Simulation summary

Tl3CdBi (space group P2_1/m)
functional: GGA-PBEsol
mean distance from the Tl site to its 12 nearest neighbours: 3.437 Å